Computed values

Crystal & Symmetry & Functional & Result \\
\hline
Mo$_{4}$Ti & C2/m & SevenNet-l3i5 (machine-learned potential) & unit cell volume (Z = 2) 158.8 Å³ \\
RhTlO$_{3}$ & Fd$\bar{3}$m & r2SCAN & unit cell volume 1034 Å³; number of atoms in the cell 80 \\
La$_{4}$P$_{2}$Se & R$\bar{3}$m & r2SCAN+rVV10 & cell volume (hexagonal axes) 637.8 Å³; number of formula units Z 3 \\
SnPtSr & P2$_{1}$3 & PBEsol & unit cell volume (12 atoms) 334.3 Å³ \\
V$_{2}$MgO$_{2}$F$_{6}$ & C2 & r2SCAN+U & volume of the unit cell 278.7 Å³; number of formula units Z 2 \\
tetragonal sodium tantalate & P4/mbm & MACE-MPA-0+D3(BJ) (machine-learned potential) & unit cell volume (10 atoms) 120.3 Å³ \\
BiTi2NCl2 & P2/m & optB86b-vdW & cell volume V 240.6 Å³; number of atoms in the cell 12 \\
FeMo$_{2}$CsAs$_{3}$ & P2$_{1}$/m & r2SCAN+rVV10 & conventional cell volume 348.7 Å³; number of atoms in the cell 14 \\
CaCuGa3 & F222 & r2SCAN & conventional cell volume 365.4 Å³; number of formula units Z 4; volume per atom 18.27 Å³ \\
SnSi3CGe3 & Cm & PET-MAD-S 1.6 (machine-learned potential) & volume of the unit cell (Z = 2) 314.3 Å³ \\
NbZrPb$_{2}$O$_{6}$ & Pmm2 & PBE & unit cell volume 145.1 Å³; number of formula units Z 1 \\
TlY$_{2}$CsTe$_{4}$ & P$\bar{6}$m2 & PBEsol & cell volume (Z = 1) 281.4 Å³; volume per atom 35.17 Å³ \\
lithium manganese phosphate (LiMnPO$_{4}$) & I$\bar{4}$ & PBEsol & cell volume 174.2 Å³; number of formula units Z 2; volume per atom 12.44 Å³ \\
Au$_{5}$Cu$_{4}$V & P4/mmm & r2SCAN & unit-cell volume (Z = 1) 148.3 Å³ \\
ordered ZnS$_{0.5}$Se$_{0.5}$ & P$\bar{4}$m2 & PBEsol & unit-cell volume 82.80 Å³; number of atoms in the cell 4 \\
Sn$_{4}$RhMg & I4/mcm & r2SCAN & volume of the unit cell (Z = 4) 536.4 Å³ \\